Calculated properties

## HZO [P21/m, No. 11]
PET-OMAD-S (machine-learned potential) results
volume of the unit cell: 247.6 Å³
number of atoms in the cell: 12

## VLi2O2 [P-3m1, No. 164]
DFT (r2SCAN) results
volume of the unit cell (Z = 1): 43.15 Å³

## LaPaTe4 [P21/m]
r2SCAN+rVV10 results
volume of the unit cell (12 atoms): 387.7 Å³

## Al2RhBa [R-3m, No. 166]
PET-OMat-S (machine-learned potential) results
volume of the unit cell (hexagonal axes): 297.7 Å³
number of atoms in the cell: 12

## Ba3SiF2 [Immm]
DFT-PBEsol results
volume of the unit cell: 324.0 Å³
number of atoms in the cell: 12

## CdZnCe [P63/mmc, No. 194]
SevenNet-l3i5 (machine-learned potential) results
volume of the unit cell: 137.1 Å³
number of atoms in the cell: 6
volume per atom: 22.86 Å³

## AlCsS2 [Fd-3m, No. 227]
MACE-MPA-0 (machine-learned potential) results
volume of the unit cell (32 atoms): 1079 Å³

## orthorhombic copper germanium selenide [Imm2, No. 44]
PET-MAD-S 1.6 (machine-learned potential) results
volume of the unit cell: 259.4 Å³
number of formula units Z: 2

## Co3YB2 [P6/mmm, No. 191]
MS2 results
volume of the unit cell (6 atoms): 64.44 Å³

## Tl2CaAs2 [P63/mmc, No. 194]
DFT-PBEsol results
volume of the unit cell: 278.0 Å³
number of formula units Z: 2

## BiAlMnSc2 [P21/m, No. 11]
r2SCAN+rVV10 results
volume of the unit cell (10 atoms): 220.9 Å³
volume per atom: 22.09 Å³

## Bi3Pd8Sr4Sb [Fmm2, No. 42]
PET-OMAD-S (machine-learned potential) results
volume of the unit cell: 1512 Å³
number of atoms in the cell: 64

## In2GaPAs2 [P3m1]
PET-OMat-S (machine-learned potential) results
volume of the unit cell: 160.0 Å³
number of formula units Z: 1

## cobalt diboride [P21/m, No. 11]
DFT (r2SCAN) results
volume of the unit cell: 46.02 Å³
number of atoms in the cell: 6

## CuAuAg4 [C2/m]
r2SCAN+D3(BJ)+SOC results
volume of the unit cell: 192.0 Å³
number of atoms in the cell: 12

## Cu2LiF5 [Cmcm, No. 63]
DFT (r2SCAN) results
volume of the unit cell: 382.1 Å³
number of formula units Z: 4

## FeTaZr2 [P4mm, No. 99]
DFT (r2SCAN) results
volume of the unit cell (4 atoms): 74.49 Å³

## SnSr3N [P63/mmc, No. 194]
r2SCAN+rVV10 results
volume of the unit cell: 292.1 Å³
number of formula units Z: 2

## BiNbBaO6 [P312, No. 149]
r2SCAN+D3(BJ)-ATM results
volume of the unit cell (9 atoms): 148.2 Å³

## normal spinel magnesium gallate
DFT (r2SCAN) results
volume of the unit cell: 580.0 Å³
number of atoms in the cell: 56
volume per atom: 10.36 Å³

## Zn3CaAs3 [P63mc, No. 186]
DFT (r2SCAN) results
volume of the unit cell (14 atoms): 298.9 Å³
volume per atom: 21.35 Å³

## ZnHg5S4Te2 [P3m1, No. 156]
DFT (r2SCAN) results
volume of the unit cell (12 atoms): 336.5 Å³

## In2CuNb [P4/mmm, No. 123]
hybrid DFT (HSE06) results
volume of the unit cell (4 atoms): 72.16 Å³

## indium phosphide [P4/nmm, No. 129]
HSE06+D3(BJ) results
volume of the unit cell: 82.37 Å³
number of atoms in the cell: 4

## Hg2Ba3P4 [C2/m, No. 12]
r2SCAN+rVV10 results
volume of the unit cell (Z = 2): 492.3 Å³

## SnGe2CSi8 [C2]
DFT (r2SCAN) results
volume of the unit cell: 468.2 Å³
number of atoms in the cell: 24

## WFeSi2 [P-6m2]
DFT (r2SCAN) results
volume of the unit cell (4 atoms): 53.44 Å³

## ScBP2 [C2/m]
DFT-PBEsol results
volume of the unit cell (Z = 4): 229.9 Å³
volume per atom: 14.37 Å³

## CrLaTeO6 [P-31c, No. 163]
r2SCAN+U results
volume of the unit cell (Z = 2): 241.6 Å³
volume per atom: 13.42 Å³

## Ca3Al8OsO16 [P1]
DFT (r2SCAN) results
volume of the unit cell: 291.8 Å³
number of formula units Z: 1

## AgSc5S8 [F-43m, No. 216]
DFT (LDA) results
volume of the unit cell: 1160 Å³
number of atoms in the cell: 56

## Ge3C [P3m1, No. 156]
GFN1-xTB (tight binding) results
volume of the unit cell: 155.4 Å³
number of atoms in the cell: 8